First-principles data

beryllium chromate (BeCrO<sub>4</sub>) in I-4 by HSE06 => calculated band gap 4.09 eV
PdInSb in P4<sub>2</sub>/mmc by HSE06 => calculated band gap 0.00 eV
Hf2Ti2Cd2AlGa in Pmm2, on the lattice of Hf2Ti2In2AlGa by HSE06 => calculated band gap 0.00 eV
KInI<sub>3</sub> in R-3 by HSE06 => calculated band gap 1.21 eV